Computed values

crystal & symmetry & method & density of states within about 0.2 eV of the Fermi level [states/eV per atom] \\
\hline
Ga3AlN3Sb & Amm2 & WC & 0.156 \\